{"compound": "BiIn₂RuO₈", "space_group": "#65", "method": "r²SCAN", "bandgap pressure coefficient αP [meV/GPa]": 0.7, "computed volumetric deformation potential of the energy gap [eV]": -0.12, "computed hydrostatic deformation potential of the lowest direct gap (dE/d ln V) [eV]": -0.14, "d(log moment)/d(log volume)": 1.07, "bulk modulus of elasticity [GPa]": 168}
{"compound": "NaMnP₂O₇", "space_group": "#4", "method": "r2SCAN+U", "formation energy [eV atom⁻¹]": -2.43}
{"compound": "Cu₁₀Zn", "space_group": "#12", "method": "r²SCAN", "spectral width of the hyperbolic regime [eV]": 0.00, "absorptive part ε2 of the interband dielectric function averaged from 800 to 2500 nm": 3.1}
{"compound": "HfMo7N12", "space_group": "Cm", "method": "GGA-PBEsol", "volumetric mass density [g cm⁻³]": 7.62, "formation energy ΔEcp relative to the most competing phases [meV atom⁻¹]": 46, "density of states at the Fermi level [per eV per atom]": 0.22}